DFT results

Calculations on HfTiZr<sub>4</sub>N<sub>6</sub> (P3m1, trigonal) with PBEsol (remark: without LO-TO splitting) yield a highest phonon wavenumber at q = 0 (without LO–TO splitting) of 544 1/cm.